{"compound": "Ga12 Pt1 Tb4", "space_group": "Im-3m, #229", "method": "r²SCAN, quasi-harmonic to first order", "direction-averaged linear expansion coefficient αL(300 K) computed with the r2SCAN functional [×10⁻⁶ K⁻¹]": 14.9, "mean αL (r²SCAN, 300–1000 K) [×10⁻⁶ K⁻¹]": 15.4, "average Grüneisen parameter at 300 K (r2SCAN)": 1.82, "r2SCAN thermal pressure coefficient at 300 K [MPa/K]": 3.93}